Computed values

## MgRuGa2 [P21/c]
PBEsol+DMFT results
electronic heat capacity coefficient γ: 3.012 mJ/(mol K²)

## Hf2ZrPdCu2Al3 [Amm2]
DFT-r2SCAN results
energy above hull: 0.0 meV/atom
cohesive energy: 5.15 eV/atom
states at Fermi level: 0.39 per eV per atom
unenhanced Sommerfeld coefficient: 8.19 mJ/(mol K²)
density: 8.47 g/cm³
formation energy with spin-orbit coupling: -0.590 eV/atom

## Sc2Pd2In [Immm]
DFT-r2SCAN results
energy above hull: 75 meV/atom
cohesive energy: 4.52 eV/atom
states at Fermi level: 0.57 per eV per atom
unenhanced Sommerfeld coefficient: 6.75 mJ/(mol K²)
density: 7.18 g/cm³

## Nb2NiSi2 [Immm]
r2SCAN, harmonic results
vibrational entropy at 298 K by r2SCAN: 114.0 J/(mol K)
highest phonon at Γ without the LO shift by r2SCAN: 485 cm⁻¹
most imaginary phonon (negative, or 0 if there is none) by r2SCAN: 0 cm⁻¹
lowest optical phonon at Γ (negative if imaginary) by r2SCAN: 124 cm⁻¹
mean phonon frequency by r2SCAN: 269 cm⁻¹
zero-point energy by r2SCAN: 50.1 meV per atom

## VCrIr6 [P4/mmm, #123]
PBEsol+DMFT results
electronic heat capacity coefficient γ: 34.104 mJ/(mol K²)

## CeZnSbO [P4/nmm]
DFT-r2SCAN results
energy above hull: 0.0 meV/atom
cohesive energy: 4.59 eV/atom
states at Fermi level: 0.03 per eV per atom
unenhanced Sommerfeld coefficient: 0.28 mJ/(mol K²)
density: 6.80 g/cm³
formation energy with spin-orbit coupling: -1.880 eV/atom

## Au2Ir2Te5 [Pm, #6]
PET-MAD, harmonic, on a structure that the potential relaxed and DFT didn't results
ratio of the lowest phonon gap's upper edge to its lower (1 if there is no gap) by a learned potential: 1
zero-point energy by a learned potential: 21.8 meV per atom
vibrational entropy at 298 K by a learned potential: 378.0 J/(mol K)

## Ta2Cr2AlC3 [P6_3/mmc, #194]
PBEsol+DMFT results
electronic heat capacity coefficient γ: 19.112 mJ/(mol K²)